{"compound": "cubic PdFr2H6", "space_group": "Fm-3m, cubic", "method": "optB86b-vdW", "lowest zone-center optical phonon frequency (negative if imaginary) [1/cm]": 46.47}
{"compound": "Zn2Si2AsP3", "space_group": "C2", "system": "Nb on Si's site, in the growth that favours it most", "method": "r2SCAN with HSE06 band edges", "formation energy at the VBM for charge state +1 [eV]": 1.59, "formation energy at the VBM for charge state 0 [eV]": 2.27, "formation energy at the VBM for charge state -1 [eV]": 3.73, "formation energy at the VBM for charge state -2 [eV]": 6.27}
{"compound": "rhombohedral PdMg2Si", "space_group": "R3m, rhombohedral", "method": "r2SCAN meta-GGA", "ρλ figure of merit along the worst transport axis [×10⁻¹⁶ Ω m²]": 24.2}
{"compound": "orthorhombic Pd3Rh3Ta2", "space_group": "Pmmm, orthorhombic", "method": "r2SCAN meta-GGA", "computed E_gap [eV]": 0.00}
{"compound": "tetragonal Mn3GeC", "space_group": "I4/mcm, tetragonal", "method": "r2SCAN meta-GGA", "unscreened intraband plasma energy [eV]": 2.05, "lowest of the three principal unscreened plasma energies [eV]": 1.90, "lowest-energy plasmon [eV]": 19.53, "fraction of incident sunlight absorbed by an opaque specimen [%]": 45, "light transmittance τv of a 10 nm layer [%]": 24, "bandwidth of hyperbolic dispersion [eV]": 0.00}
{"compound": "orthorhombic ordered Sn0.5Ge0.5O2", "space_group": "Cmmm, orthorhombic", "system": "conduction electrons", "method": "HSE06+SOC", "max. power factor/τ (T = 300 K) [×10¹⁰ W/(m K² s)]": 2.0, "max. power factor/τ (T = 600 K) [×10¹⁰ W/(m K² s)]": 5.6, "max. power factor/τ (T = 900 K) [×10¹⁰ W/(m K² s)]": 10}
{"compound": "orthorhombic AlZn2Ca2", "space_group": "Immm, orthorhombic", "method": "PET-MAD-S 1.6 (machine-learned potential)", "remark": "without LO-TO splitting", "maximum zone-center phonon frequency (no LO-TO splitting) [1/cm]": 270}
{"compound": "orthorhombic Sn2Au3Ge", "space_group": "Cmc21, orthorhombic", "method": "r2SCAN meta-GGA", "cell volume per atom [Å³/atom]": 22.4}